## Mg4NiCu2 (R-3m), (0001) surface, 21.0 Å film
HSE06 hybrid DFT results
calculated band-gap energy: 0.00 eV

## IrCuAl (Imma), on the lattice of CoCuAl
MS-PBEl results
calculated band-gap energy: 0.00 eV

## Na₃NpO₄(OH)₂·6H₂O (C2/c, No. 15)
HSE06 hybrid DFT results
calculated band-gap energy: 3.69 eV

## Sn₃Pb₄S₆Se (Cm, No. 8), +2% uniaxial strain along [010]
DFT-LDA results
calculated band-gap energy: 0.25 eV

## GaInAu₂Se₂Te₂ (C2, No. 5)
r2SCAN+rVV10 results
calculated band-gap energy: 0.19 eV

## VTi₄N₄ (I4/m, No. 87)
r2SCAN meta-GGA results
calculated band-gap energy: 0.00 eV

## CaGe₂As₂ (P4₂mc, No. 105)
r2SCAN meta-GGA results
calculated band-gap energy: 0.00 eV

## ScLa₃As₄ (R3m, No. 160)
r2SCAN+rVV10 results
calculated band-gap energy: 0.00 eV